When Cl at the C position in zinc-blende silicon carbide is calculated with HSE06, the transition level above valence band (+3/+2) is 1.42 eV, the transition level below conduction band (+3/+2) is 0.81 eV, the transition level above valence band (+2/+1) is 1.75 eV and the transition level below conduction band (+2/+1) is 0.48 eV.
We ran r2SCAN+rVV10 with HSE06 band edges on H at an interstitial site in HgMg₂Se₃ (Cc) and found that its transition level above valence band (+1/-1) is 1.75 eV and its transition level below conduction band (+1/-1) is 0.45 eV.
We ran HSE06 on O at the S position next to P at the S position in molybdenite (molybdenum disulfide) (P6₃/mmc) and found that its transition level above valence band (0/-1) is 0.13 eV and its transition level below conduction band (0/-1) is 1.31 eV.
We ran r2SCAN on Ag at an interstitial site in Sr₀.₂Ti₀.₂O₀.₆ glass (site-averaged) (remark: the same calculation in HSE06 failed its lab check; a learned potential made the glass) and found that its transition level above valence band (+3/+2) is 0.33 eV, its transition level above valence band (+2/+1) is 0.37 eV, its transition level above valence band (+1/0) is 3.22 eV, its transition level above valence band (0/-1) is 3.19 eV, its transition level above valence band (+3/+1) is 0.35 eV and its transition level above valence band (+1/-1) is 3.20 eV.
We ran HSE06 on Y at the Hf position next to an O-site vacancy in HfSiO₄ (hafnium silicate) (I4₁/amd) and found that its transition level above valence band (+1/-1) is 3.66 eV, its transition level below conduction band (+1/-1) is 3.58 eV, its transition level above valence band (-1/-2) is 6.92 eV, its transition level below conduction band (-1/-2) is 0.32 eV, its transition level above valence band (-2/-3) is 7.09 eV and its transition level below conduction band (-2/-3) is 0.15 eV.
We ran DD-RSH-CAM on N at the O position in V₃BiSr₂O₁₁ (P-1) (atomic position 2i: 0.47, 0.66, 0.41) (remark: further charges may be stable) and found that its transition level above valence band (+3/+2) is 1.56 eV, its transition level below conduction band (+3/+2) is 3.85 eV, its transition level above valence band (+2/+1) is 2.53 eV, its transition level below conduction band (+2/+1) is 2.88 eV, its transition level above valence band (+1/-1) is 2.63 eV and its transition level below conduction band (+1/-1) is 2.77 eV.
When Ca at the La position in La(CO₃)F (lanthanum fluorocarbonate) (P-62m) is calculated with r2SCAN with HSE06 band edges (remark: further charges may be stable; The perfect crystal gains by a distortion that a defect or a carrier set off in another calculation, so it is probably unstable at 0 K, and these numbers are for the undistorted form), the transition level above valence band (0/-1) is 1.49 eV and the transition level below conduction band (0/-1) is 5.35 eV.
When Mo at the vanadium position in WV₂O₈ (Cm) (2a position with (x, y, z) = (0.38, 0, 0.21)) is calculated with HSE06 (remark: further charges may be stable), the transition level above valence band (+1/0) is 2.40 eV and the transition level below conduction band (+1/0) is 0.26 eV.